First-principles data

Compound & Space group & Method & Result \\
\hline
orthorhombic CaFr$_2$Te$_2$ & Ibam, orthorhombic & r2SCAN+rVV10 & d$_{NN}$(Ca–Te) 3.04 Å; d$_{NN}$(Fr–Te) 3.87 Å \\
rhombohedral Br$_2$Ce & R3m, rhombohedral & r2SCAN+rVV10 & d$_{NN}$(Ce–Br) 3.02 Å \\
hexagonal Pd$_6$Sn$_2$Te & P-62m, hexagonal & DFT-r2SCAN & d$_{NN}$(Pd–Sn) 2.64 Å; d$_{NN}$(Pd–Te) 2.73 Å \\
Rb5I3Br2 & C2/m & r2SCAN+rVV10 & d$_{NN}$(Rb–Br) 3.46 Å; d$_{NN}$(Rb–I) 3.59 Å \\
vaterite CCaO$_3$ (Ama2 model) & - & DFT-r2SCAN & d$_{NN}$(C–O) 1.28 Å; d$_{NN}$(Ca–O) 2.35 Å \\
monoclinic KRbSe$_3$Si & C2/m, monoclinic & r2SCAN+rVV10 & d$_{NN}$(Si–Se) 2.21 Å; d$_{NN}$(K–Se) 3.23 Å; d$_{NN}$(Rb–Se) 3.43 Å \\
orthorhombic PSc$_3$Se$_2$ & Immm, orthorhombic & DFT-r2SCAN & d$_{NN}$(Sc–P) 2.58 Å; d$_{NN}$(Sc–Se) 2.70 Å \\
orthorhombic Al$_2$S$_4$Yb & Cccm, orthorhombic & DFT-r2SCAN & d$_{NN}$(Al–S) 2.24 Å; d$_{NN}$(Yb–S) 2.99 Å \\
monoclinic Cu$_2$RhY$_8$ & C2/m, monoclinic & DFT-r2SCAN & d$_{NN}$(Y–Cu) 2.73 Å; d$_{NN}$(Y–Rh) 2.89 Å \\
tetragonal HfIrZr$_2$ & I-42m, tetragonal & DFT-r2SCAN & d$_{NN}$(Zr–Ir) 2.74 Å; d$_{NN}$(Hf–Ir) 2.76 Å \\
rhombohedral MoO$_{11}$P$_3$Si & R-3c, rhombohedral & r2SCAN+U & d$_{NN}$(P–O) 1.49 Å; d$_{NN}$(Si–O) 1.59 Å; d$_{NN}$(Mo–O) 2.11 Å \\
Tl3ScPu2S6 & C2/m & r2SCAN+rVV10 & d$_{NN}$(Sc–S) 2.62 Å; d$_{NN}$(Pu–S) 2.78 Å; d$_{NN}$(Tl–S) 3.17 Å \\